DFT results

According to r2SCAN meta-GGA, Ta₂Nb₃Mo in No. 65 has a plasma energy of 6.69 eV, a Fermi velocity v_F (rms) of 5.09 ×10⁵ m/s, a ρ_0λ product of 6.07 ×10⁻¹⁶ Ω m², a smallest intraband plasma frequency of 6.20 eV, a maximum plasma frequency of 7.59 eV and an electrical resistivity times electron mean free path (ρ·λ) for transport along the best axis of 4.84 ×10⁻¹⁶ Ω m².